Fd-3m YRh<sub>2</sub>(110)/F-43m ZnS(110)
functional: r2SCAN+rVV10
minimum interfacial distance: 2.29 Å
interfacial dipole: -0.815 eV

BiS<sub>5</sub>SbSr<sub>2</sub> [Cmc2<sub>1</sub>, #36]
functional: r2SCAN+rVV10
m<sub>e</sub>*: 0.39 m_0

MgGeP2 [I-42d]
functional: DFT (r2SCAN)
max. principal κ<sub>L</sub> (300 K, BTE, r2SCAN): 25.86 W/(m·K)
r2SCAN isotope effect P = (κ<sub>pure</sub> − κ<sub>nat</sub>)/κ<sub>nat</sub> on the lattice thermal conductivity at 300 K: 5.6 %

As<sub>2</sub>Se<sub>6</sub>Te [C2/m, #12], at 300 K
functional: r2SCAN+rVV10
remark: metallic, and in good metals electrons carry most of the heat; the lattice part leaves out scattering by electrons, so may be too high
lattice thermal conductivity: 2.5 W/(m·K)
k<sub>L</sub> (no isotope scattering): 2.5 W/(m·K)
lattice thermal conductivity at a crystallite size of 100 nm: 1.9 W/(m·K)
lattice thermal diffusivity: 1.5 mm²/s
ρc_v: 1.65 MJ/(m³ K)
anharmonic linewidth/frequency (heat-capacity-weighted, %): 4.5

sodium lithium sulfate (NaLiSO<sub>4</sub>) [I-4, #82]
functional: DFT (r2SCAN)
lowest optical-branch frequency at the BZ center (negative for an imaginary mode): 106.7 1/cm

GeSi<sub>9</sub>Sn<sub>2</sub> [P3m1, #156]
functional: SevenNet-l3i5 (machine-learned potential)
lowest optical-branch frequency at the BZ center (negative for an imaginary mode): 37.47 1/cm

cadmium pyroborate (Cd<sub>2</sub>B<sub>2</sub>O<sub>5</sub>) [P-1, #2]
functional: DFT (r2SCAN)
maximum polar-mode LO frequency ω<sub>LO</sub>: 1492 1/cm

SbClOF8 [Pna21]
functional: r2SCAN+rVV10
crystal density: 3.46 g/cc
energy relative to the most stable decomposition products: -25 meV/atom
cohesion energy: 2.95 eV/atom